DFT results

Task: estimate the r²SCAN result for tetragonal Ti3CuZn12 (space group P4/mmm, no. 123).
Answer: log moment slope with log volume 11.5 and hydrostatic bulk modulus 112 GPa

Q: What does r²SCAN give for rhombohedral SrCa2Ag9 (space group R-3m, no. 166)?
A: The electrons per atom (filled shells, Ag 4d) is 9.9 and the band centre from the Fermi level (filled shells, Ag 4d) is -4.95 eV.

Task: estimate the r²SCAN+rVV10 result for monoclinic Ca2LaAgSe4 (space group P2/m, no. 10).
Answer: elastic constant (C11) 87.1 GPa, elastic constant (C12) 34.4 GPa, elastic constant (C13) 45.0 GPa, elastic constant (C22) 99.0 GPa, elastic constant (C23) 39.9 GPa and elastic constant (C33) 92.4 GPa

Task: estimate the r²SCAN result for tetragonal HfCuSi (space group I4/mmm, no. 139).
Answer: shear modulus 103 GPa, Young's modulus 254 GPa, Poisson ratio 0.24, density 9.89 g/cm³, hydrostatic bulk modulus 160 GPa and universal anisotropy index 0.25

Q: What does r²SCAN give for orthorhombic Pd4Zn (space group Fdd2, no. 43)?
A: The mean Bader charge (Pd) is -0.14 e and the mean Bader charge (Zn) is 0.57 e.

Task: estimate the r²SCAN+rVV10 result for cubic Fr2TaBr6 (space group Fm-3m, no. 225).
Answer: mean Bader charge (Fr) 0.86 e, mean Bader charge (Ta) 2.06 e and mean Bader charge (Br) -0.63 e

Task: estimate the r²SCAN+rVV10 result for orthorhombic CsLiUS3 (space group Cmcm, no. 63).
Answer: energy above hull 0.0 meV/atom, cohesive energy 4.69 eV/atom, density 4.87 g/cm³ and formation energy with spin-orbit coupling -1.750 eV/atom

Q: What does r²SCAN give for tetragonal AgCuAl6 (space group P4/mmm, no. 123)?
A: The volume is 15.6 Å³/atom.

Task: estimate the r²SCAN result for monoclinic Ti8CuBi2 (space group C2/m, no. 12).
Answer: mean Bader charge (Ti) 0.52 e, mean Bader charge (Cu) -1.28 e and mean Bader charge (Bi) -1.43 e

Task: estimate the r²SCAN result for a W-for-vanadium substitution (W_V) (site 1 of 2) in orthorhombic CaV3Sb4 (space group Fmmm, no. 69) (1/12 substitution).
Answer: lattice constant a 5.606 Å, lattice constant b 9.766 Å, lattice constant c 24.16 Å and change in volume per atom 0.333 %

Task: estimate the r²SCAN+rVV10 result for a Sb2Te (0001) (P-3m1)/BaAl2O4 (0001) (P6_322) junction (remark: this method failed a lab check: work of separation).
Answer: work of separation 0.42 J/m²

Q: What does r²SCAN+rVV10 give for rhombohedral ZnIn2SnO6 (space group R3, no. 146)?
A: The energy above competing phases is 34 meV/atom.